First-principles data

Ba2AgAuP2 in P-6m2 was studied in r2SCAN+rVV10, where its absorptance averaged over the solar spectrum in the opaque limit equals 63 %, its fraction of daylight transmitted by a 10-nm-thick film equals 28 %, its spectral width of the hyperbolic regime equals 0.00 eV and its avg. Im ε_inter for λ from 800 to 2500 nm equals 4.2.
Within r2SCAN+rVV10, Bi2Te in P-3m1 is found to have an absorptance averaged over the solar spectrum in the opaque limit of 34 %, a fraction of daylight transmitted by a 10-nm-thick film of 8 %, a spectral width of the hyperbolic regime of 0.00 eV and an avg. Im ε_inter for λ from 800 to 2500 nm of 39.
Within r²SCAN, Sc4SnGe2 in I-42d is found to have an absorptance averaged over the solar spectrum in the opaque limit of 48 %, a fraction of daylight transmitted by a 10-nm-thick film of 27 %, a spectral width of the hyperbolic regime of 0.00 eV and an avg. Im ε_inter for λ from 800 to 2500 nm of 30.
CrCoRuGa in F-43m was studied in r²SCAN, where its absorptance averaged over the solar spectrum in the opaque limit equals 41 %, its fraction of daylight transmitted by a 10-nm-thick film equals 13 % and its avg. Im ε_inter for λ from 800 to 2500 nm equals 41.